Computed values

GaAs(110) covered by YAs | r²SCAN | interface energy: 0.615 J/m²